First-principles data

| Compound | Symmetry | Theory | Result |
|---|---|---|---|
| tetragonal NH4InBr4 | I41/a, #88 | r2SCAN+rVV10 | energy above hull (E_hull) 8 meV per atom; atomisation energy per atom 3.03 eV per atom; theoretical density 3.54 g/cm³ |
| monoclinic Na2Pu2O7 | P21/m, #11 | r2SCAN+U | energy above hull (E_hull) 0.0 meV per atom; theoretical density 6.88 g/cm³ |